DFT results

Calculations on Cr$_{6}$Se$_{2}$S$_{7}$ in Pca2$_{1}$, #29 with r2SCAN+rVV10 yield a crystal density of 4.47 g/cm³, an energy above the convex hull of competing phases of 40 meV per atom and a cohesive energy E$_{c}$ of 4.26 eV per atom.

With r2SCAN+rVV10, we obtain for Be$_{2}$Sm$_{2}$GeO$_{7}$ in P$\bar{4}$2$_{1}$m, #113 a crystal density of 6.17 g/cm³ and an energy above the convex hull of competing phases of -36 meV per atom.